Computed values

Within r²SCAN, Au5Pt [Cmmm] is found to have a states at Fermi level with spin-orbit coupling of 0.31 per eV per atom.